First-principles data

formula	space group	functional	quadrupole coupling size (Na) [MHz]	highest NQR line (Na) [MHz]	field gradient Vzz (Nb) [×10²¹ V/m²]	field gradient's asymmetry (Nb)	quadrupole coupling size (Nb) [MHz]	highest NQR line (Nb) [MHz]
KNaPrNbO5	P4/nmm	DFT-r2SCAN	1.71	0.855	9.65	0.00	74.7	12.4